1. FeB2O4 (P21/c): HSE computed least direct gap 4.10 eV
2. Na$_2$CoCuH$_6$ (sodium cobalt copper hydride) (P$\bar{3}$m1): HSE computed least direct gap 2.18 eV, computed band gap with spin-orbit coupling 1.91 eV
3. C$_{11}$H$_{12}$N$_2$O$_2$ (P2$_1$): r2SCAN+rVV10 computed least direct gap 3.86 eV
4. CoZr$_3$S$_6$ (cobalt zirconium sulfide) (Pc): r²SCAN computed least direct gap 0.39 eV, computed band gap with spin-orbit coupling 0.37 eV
5. rubidium dibromoiodate (P6$_3$/mmc): r2SCAN+rVV10 computed least direct gap 2.18 eV, computed band gap with spin-orbit coupling 1.93 eV
6. K$_2$CuP$_3$S$_9$ (P2$_1$/c): HSE computed least direct gap 3.02 eV, computed band gap with spin-orbit coupling 2.95 eV
7. LiInPaBr6 (P-31c): HSE computed least direct gap 3.19 eV
8. Cs$_4$InCl$_5$ (cesium indium chloride) (I4): HSE computed least direct gap 4.43 eV, computed band gap with spin-orbit coupling 4.35 eV
9. Rb$_2$UO$_2$Cl$_4$ (C2/m): HSE computed least direct gap 4.07 eV, computed band gap with spin-orbit coupling 3.75 eV, computed least direct gap with spin-orbit coupling 3.75 eV
10. Fr2CuAsCl6 (Fm-3m): HSE computed least direct gap 2.77 eV, computed band gap with spin-orbit coupling 1.53 eV, computed least direct gap with spin-orbit coupling 2.75 eV
11. Rb2NaNpO4 (P2/m): r2SCAN+U computed least direct gap 1.95 eV, computed band gap with spin-orbit coupling 1.75 eV
12. C$_6$H$_6$O$_8$N$_4$ (P$\bar{1}$): HSE computed least direct gap 4.63 eV
13. KZnVCl$_6$ (potassium zinc vanadium chloride) (C2/c): HSE computed least direct gap 3.02 eV
14. Tl$_4$Cd$_3$F$_{10}$ (thallium cadmium fluoride) (I4/mmm): HSE computed least direct gap 5.01 eV, computed band gap with spin-orbit coupling 4.84 eV, computed least direct gap with spin-orbit coupling 4.84 eV
15. Tl2SrCdF6 (Pmma): HSE computed least direct gap 4.29 eV
16. alpha-cupric pyrophosphate: HSE computed least direct gap 4.33 eV